Calculated properties

At the r2SCAN level, Ti4GeSi7 (I212121) shows a modulus of rigidity of 119 GPa and a Young's modulus E of 281 GPa.
According to r2SCAN, CaMg9Pd3 (C2/m) has a 3d-projected local density of states at the Fermi level per eV per calcium atom of 0.70 and a 4d-projected local density of states at the Fermi level per eV per palladium atom of 0.12.
According to r2SCAN, CrMnFe (P3m1) has a ρλ figure of merit along the worst transport axis of 13.0 ×10⁻¹⁶ Ω m² and a charge-current spin polarization P_j of 28 %.
According to r²SCAN+rVV10 with HSE06 band edges, a selenium monovacancy in spinel Er2MgSe4 (remark: further charges may be stable) has an E_ZPL (hole capture, initial charge +1) of 1.87 eV, a lattice relaxation energy for hole capture by the +1 charge state of 1.12 eV, a photoluminescence peak energy for radiative recombination of a valence-band hole with the defect in charge state +1 of 0.74 eV and a photoluminescence linewidth at 300 K for recombination of a valence-band hole with the defect in charge state +1 of 0.58 eV.
At the r²SCAN+rVV10 level, Tl2CrU2S6 (C2/m) shows an occupation n_6s per Tl atom of 1.9, a centroid of the occupied Tl 6s PDOS (E_F = 0) of -5.45 eV, an occupation n_6p per Tl atom of 0.9, an occupation n_3d per Cr atom of 4.6, a centroid of the occupied Cr 3d PDOS (E_F = 0) of -3.14 eV and an occupation n_6d per U atom of 2.2.
At the a dielectric-dependent hybrid with spin–orbit coupling level, LaScO3/BaSn0.75Ti0.25O3 on a (001) LaScO3 substrate (remark: this method failed a lab check: barrier for electrons) shows a ΔE_c (BaSn0.75Ti0.25O3 relative to LaScO3) of -1.918 eV.
According to r²SCAN+rVV10 with HSE06 band edges, interstitial H in Ca5Al2Sb6 (Pbam) (in the growth that favours it most) (remark: further charges may be stable) has a defect formation energy ΔH_D,q (q = +1, E_F = E_V) of 1.41 eV and a defect formation energy ΔH_D,q (q = -1, E_F = E_V) of 1.57 eV.
At the r2SCAN level, ThRu2Ge2 (I4/mmm) shows a compression modulus of 163 GPa.
According to r²SCAN and r²SCAN+rVV10, ZnIn2Se4 (P-42m) has a maximum polar-mode LO frequency ω_LO of 241 cm^-1.
According to r2SCAN, BaZn(CO3)F2 (P63/m) (at 300 K) has a κ_L along a of 1.8 W m-1 K-1, a b-axis lattice thermal conductivity of 1.8 W m-1 K-1 and a c-axis lattice thermal conductivity of 2.0 W m-1 K-1.
At the r2SCAN level, Ba3CaB24 (P4/mmm) (remark: metallic, and in good metals electrons carry most of the heat) shows a bulk/shear modulus ratio of 1.22, a longitudinal wave speed c_L of 9.03 km s⁻¹, a transverse acoustic velocity of 5.65 km s⁻¹, a Debye velocity of 6.22 km s⁻¹, a Debye temperature θ_D of 836 K and a glass limit of κ_lat of 2.3 W m-1 K-1.
According to HSE06, MnCr2SnO6 (R3) has a ΔE_f of -2.04 eV per atom.